Computed values

[r2SCAN] CaAu4Si2 [Cmmm]: distance to the convex hull = 0.0 meV per atom, cohesion energy = 4.00 eV atom⁻¹, DOS at EF = 0.37 per eV per atom, bare electronic specific heat coefficient γ = 6.16 mJ/(mol K²), density = 11.29 g/cc, spin-orbit-corrected formation energy per atom = -0.426 eV atom⁻¹
[PBEsol+DMFT] Zr3Rh2NiGa3 [P-62m, hexagonal]: linear specific heat coefficient γ = 13.671 mJ/(mol K²)
[r2SCAN] Li3RhPa2Se6 [C2/m, monoclinic]: distance to the convex hull = 41 meV per atom, cohesion energy = 4.57 eV atom⁻¹, DOS at EF = 0.33 per eV per atom, bare electronic specific heat coefficient γ = 9.4 mJ/(mol K²), density = 6.90 g/cc, spin-orbit-corrected formation energy per atom = -1.402 eV atom⁻¹
[PBEsol+DMFT] Rh2Al3 [P-3m1, trigonal]: linear specific heat coefficient γ = 7.130 mJ/(mol K²)
[first-order quasi-harmonic phonons in HSE06 (with r²SCAN's k-mesh correction)] Ga2TeS2 [I41md]: B_Reuss at 300 K from HSE06 = 27.4 GPa, average linear CTE (300–1000 K, HSE06) = 9.7 ppm/K, coefficient of linear thermal expansion αL at 300 K, averaged over directions (HSE06 hybrid functional) = 9.0 ppm/K, average Grüneisen parameter at 300 K (HSE06) = 0.53, isobaric molar heat capacity at 300 K using the HSE06 hybrid functional = 114.0 J/(mol K), thermal pressure coefficient γV at 300 K calculated with HSE06 = 0.75 MPa/K
[r2SCAN] MgMnAs [P4/nmm, tetragonal]: distance to the convex hull = 72 meV per atom, cohesion energy = 3.09 eV atom⁻¹, DOS at EF = 0.44 per eV per atom, bare electronic specific heat coefficient γ = 3.12 mJ/(mol K²), density = 4.93 g/cc
[r²SCAN+rVV10] Cd4TeSe2S [I-42m]: Cv (T = 50 K) = 88.0 J/(mol K), Cv (T = 100 K) = 145.6 J/(mol K), Cv (T = 200 K) = 181.6 J/(mol K), Cv (T = 298 K) = 191.2 J/(mol K), Cv (T = 600 K) = 197.6 J/(mol K), Cv (T = 1000 K) = 198.4 J/(mol K)
[PBEsol+DMFT] RhPtSi [F-43m, cubic]: linear specific heat coefficient γ = 2.385 mJ/(mol K²)
[r2SCAN] NiCd [Fd-3m, cubic]: distance to the convex hull = 15 meV per atom, cohesion energy = 2.87 eV atom⁻¹, DOS at EF = 0.60 per eV per atom, bare electronic specific heat coefficient γ = 2.80 mJ/(mol K²), density = 9.33 g/cc
[r²SCAN+rVV10, harmonic] BaAg4Te3 [Cmcm, orthorhombic], element: Te: upper edge divided by lower edge of the lowest-frequency gap in the r2SCAN phonon spectrum (set to 1 without a gap) = 1, r2SCAN ZPE = 15.0 meV per atom, vibrational entropy S_vib at 298 K (r2SCAN) = 420.0 J/(mol K), Te phonon band center from r2SCAN = 97 cm⁻¹, ⟨F⟩_Te (r²SCAN) = 85 N/m
[r2SCAN] Ca3Si2O7 [Ima2]: Cv (T = 50 K) = 25 J/(mol K), Cv (T = 100 K) = 83 J/(mol K), Cv (T = 200 K) = 164 J/(mol K), Cv (T = 298 K) = 210 J/(mol K), Cv (T = 600 K) = 268 J/(mol K), Cv (T = 1000 K) = 287 J/(mol K); vs experiment: Ca3Si2O7 (P21/c): heat capacity = 51.24 cal/(mol K) (298 K)
[r2SCAN] Cu2InAlSe4 [I-4, tetragonal]: vibrational entropy S_vib at T = 50 K = 42.4 J/(mol K), vibrational entropy S_vib at T = 100 K = 112.0 J/(mol K), vibrational entropy S_vib at T = 200 K = 219.2 J/(mol K), vibrational entropy S_vib at T = 298 K = 292.0 J/(mol K), vibrational entropy S_vib at T = 600 K = 427.2 J/(mol K), vibrational entropy S_vib at T = 1000 K = 528.0 J/(mol K)